r²SCAN predicts that Ti4InSnC2 (P-6m2) has a cell volume V (Z = 1) of 119.6 Å³.

HSE06 gives ordered In0.4Ga0.6As0.4Sb0.6 (R3m) a cell volume V (hexagonal axes, 30 atoms) of 865.7 Å³.

PET-MAD-S 1.6 (machine-learned potential) gives Hf4IrZn3 (Pmmm) a cell volume V (8 atoms) of 140.1 Å³.

rigid-ion Morse (force field) gives TiSiO4 (F-43m) a cell volume V of 480.5 Å³, a number of atoms in the cell of 24 and a volume per atom of 20.02 Å³.

CHGNet 0.3.0+D3(BJ) (machine-learned potential) predicts that beta-O (R-3m) (remark: doubtful: it relaxed to a cell whose proportions differ from the given one's by over 8%) has a cell volume V (hexagonal axes, 6 atoms) of 126.0 Å³ and a volume per atom of 21.01 Å³.

r²SCAN predicts that SrLa2Mg (P4mm) has a cell volume V (Z = 1) of 153.4 Å³.

GFN1-xTB (tight binding) predicts that ordered Sn0.5Ge0.5 (P63mc) has a cell volume V (4 atoms) of 113.1 Å³.

PET-OMAD-S (machine-learned potential) predicts that K2AgLuCl6 (Fm-3m) has a cell volume V (40 atoms) of 1103 Å³.

PBEsol predicts that SrCa3Au6Ag2 (F222) has a cell volume V of 1088 Å³ and a number of formula units Z of 4.

HSE06 predicts that Lu8CNO6 (Fm-3m) has a cell volume V (64 atoms) of 842.5 Å³ and a volume per atom of 13.16 Å³.

r²SCAN predicts that Mg2Ga (P-62c) has a cell volume V (Z = 6) of 353.9 Å³ and a volume per atom of 19.66 Å³.

SevenNet-0 (machine-learned potential) gives Pt3Cu2 (P-3m1) a cell volume V (5 atoms) of 71.46 Å³.

r²SCAN+rVV10 predicts that CuNiCoSnS4 (P-421m) has a cell volume V of 300.0 Å³, a number of atoms in the cell of 16 and a volume per atom of 18.75 Å³.

r²SCAN predicts that AuGePSe (R3m) has a cell volume V (hexagonal axes, 12 atoms) of 273.5 Å³.

r²SCAN predicts that Be3In2O4 (P42/nnm) has a cell volume V of 218.9 Å³ and a number of formula units Z of 2.

MACE-MPA-0 (machine-learned potential) gives Co6Pd (C2/m) a cell volume V of 163.3 Å³, a number of atoms in the cell of 14 and a volume per atom of 11.67 Å³.

LDA gives Rb2AgCoCl6 (P-3m1) a cell volume V (10 atoms) of 243.1 Å³ and a volume per atom of 24.31 Å³.

PBEsol+D3(BJ) predicts that ordered MgS0.5Se0.5 (P3m1) has a cell volume V (12 atoms) of 289.4 Å³ and a volume per atom of 24.11 Å³.

PBEsol predicts that MgY2Ag (P4/mmm) has a cell volume V of 98.07 Å³ and a number of formula units Z of 1.

BEEF-vdW predicts that TaMo3 (Immm) has a cell volume V (8 atoms) of 131.2 Å³.

Tersoff (force field) gives SiC (Imm2) a cell volume V of 213.2 Å³, a number of atoms in the cell of 20 and a volume per atom of 10.66 Å³.

r²SCAN predicts that ZrPdAl2 (P4/mmm) has a cell volume V of 66.40 Å³, a number of atoms in the cell of 4 and a volume per atom of 16.60 Å³.

MACE-MPA-0 (machine-learned potential) gives TlInO2 (Ima2) a cell volume V of 316.8 Å³, a number of formula units Z of 4 and a volume per atom of 19.80 Å³.

r²SCAN gives MgMoO4 (P-421m) a cell volume V (Z = 2) of 131.2 Å³ and a volume per atom of 10.93 Å³.